When La6MnSn2S14 in P3 is calculated with r2SCAN, the one-dimensional r.m.s. amplitude of vibration of lanthanum atoms at 298 K is 0.094 angstrom, the one-dimensional r.m.s. amplitude of vibration of manganese atoms at 298 K is 0.112 angstrom, the one-dimensional r.m.s. amplitude of vibration of tin atoms at 298 K is 0.095 angstrom and the one-dimensional r.m.s. amplitude of vibration of sulfur atoms at 298 K is 0.100 angstrom.
We ran r2SCAN on Y8AuSe4S3 in R-3m, #166 and found that its free-carrier plasma frequency is 2.99 eV, its rms electron group velocity at EF is 3.69 ×10⁵ m/s, its bulk resistivity × electron mean free path is 23.3 ×10⁻¹⁶ Ω m², its minimum plasma frequency is 2.66 eV, its maximum plasma frequency is 3.15 eV and its ρ0λ along the best axis is 20.8 ×10⁻¹⁶ Ω m².
When Ag(111) deposited on SnO2(101) is calculated with r2SCAN+rVV10 with HSE06 band edges, the Schottky barrier to the conduction band is -0.12 eV. As measured, Ag on SnO2 has a Schottky barrier for electrons of 0.65 eV (298 K, photoresponse).
We ran r2SCAN+rVV10 with HSE06 band edges on a H vacancy in C10H16N2O7 in P1, #1 (1a site at x = 0.67, y = 0.71, z = 0.48, in equilibrium with the competing phases the host would decompose into) (remark: further charges may be stable) and found that its defect formation energy at mid-gap is 1.41 eV.
We ran r2SCAN+rVV10 on La8As3Te4S in R-3m, #166 and found that its formation energy per atom is -2.0 eV per atom.
When ScZrCoIr in F-43m is calculated with r2SCAN, the reflectance at 450 nm is 47 %, the reflectance at 550 nm is 49 %, the reflectance at 633 nm is 46 % and the reflectance at 650 nm is 45 %.
We ran r2SCAN+rVV10 on RbTlS2 in I4/mcm, #140 and found that its mean Rb Bader volume is 25.0 Å^3, its mean Tl Bader volume is 23.0 Å^3 and its mean S Bader volume is 31.0 Å^3.
When Sc2NbCo5B2 in P4/mbm is calculated with r2SCAN, the electric field gradient Vzz at Sc is 2.41 ×10²¹ V/m², the asymmetry parameter of the electric field gradient at Sc is 0.36, the modulus of the scandium nuclear quadrupole coupling e²Qq/h is 12.8 MHz, the maximum scandium nuclear quadrupole resonance (NQR) frequency is 2.71 MHz, the electric field gradient Vzz at Nb is 0.92 ×10²¹ V/m² and the asymmetry parameter of the electric field gradient at Nb is 0.00.